Calculated properties

K3Na3MnBr8 [R-3m]
functional: HSE
sizes of the largest moments within atomic spheres (Mn): 4.60 μB

Na2LiCrCl6 [R3]
functional: HSE
sizes of the largest moments within atomic spheres (Cr): 2.78 μB

Rb3Ca(PO4)2 [C2/m]
functional: HSE
sizes of the largest moments within atomic spheres (O): 0.29 μB

AgCd2(BO3)2 [P-1]
functional: HSE
sizes of the largest moments within atomic spheres (Ag): 0.49 μB

NiRhSe6 [P-1]
functional: HSE
sizes of the largest moments within atomic spheres (Se): 0.20 μB

Y2MnSnO6 [R3]
functional: HSE
sizes of the largest moments within atomic spheres (Mn): 4.20 μB

Cs2MnSnO4 [I-4]
functional: HSE
sizes of the largest moments within atomic spheres (Mn): 4.05 μB

Li7Fe5O12 [C2]
functional: HSE
sizes of the largest moments within atomic spheres (Fe): 4.01 μB
sizes of the largest moments within atomic spheres (O): 0.30 μB

CsHgVBr6 [C2]
functional: HSE
sizes of the largest moments within atomic spheres (V): 1.83 μB

SrLaCrSnO6 [Pc]
functional: HSE
sizes of the largest moments within atomic spheres (Cr): 2.45 μB

KPt3O6 [Cmmm]
functional: HSE
sizes of the largest moments within atomic spheres (O): 0.24 μB
sizes of the largest moments within atomic spheres (Pt): 0.12 μB

CaRhTeO6 [P312]
functional: HSE
sizes of the largest moments within atomic spheres (Rh): 0.55 μB
sizes of the largest moments within atomic spheres (O): 0.13 μB

Rb3LiCd2F9 [P-3m1]
functional: HSE
sizes of the largest moments within atomic spheres (F): 0.11 μB
sizes of the largest moments within atomic spheres (Cd): 0.11 μB

Ag2CoF6 [P42/mnm]
functional: HSE
sizes of the largest moments within atomic spheres (Co): 3.14 μB
sizes of the largest moments within atomic spheres (Ag): 0.32 μB
sizes of the largest moments within atomic spheres (F): 0.12 μB

Ta4MoSe10 [Cm]
functional: HSE
sizes of the largest moments within atomic spheres (Ta): 0.46 μB

Tl2CoMnCl6 [P-1]
functional: HSE
sizes of the largest moments within atomic spheres (Mn): 4.46 μB
sizes of the largest moments within atomic spheres (Co): 2.67 μB

Rb4CuCd3F12 [I4/mmm]
functional: HSE
sizes of the largest moments within atomic spheres (Cu): 0.84 μB

Ba2ZnNbO6 [Fm-3m]
functional: HSE
sizes of the largest moments within atomic spheres (O): 0.16 μB

K3Na2HgF9 [P-3m1]
functional: HSE
sizes of the largest moments within atomic spheres (Hg): 0.59 μB
sizes of the largest moments within atomic spheres (F): 0.23 μB

Mg30NiMnO32 [P4/mmm]
functional: HSE
sizes of the largest moments within atomic spheres (Mn): 4.21 μB
sizes of the largest moments within atomic spheres (Ni): 1.71 μB

Cr2W3O12 [R-3]
functional: HSE
sizes of the largest moments within atomic spheres (Cr): 2.42 μB

C18H12ClCu2N4O2 [Ama2]
functional: HSE
sizes of the largest moments within atomic spheres (Cu): 0.75 μB

Mn(OH)F [R3m]
functional: HSE
sizes of the largest moments within atomic spheres (Mn): 4.23 μB

K2TlRuCl6 [P-1]
functional: HSE
sizes of the largest moments within atomic spheres (Ru): 0.75 μB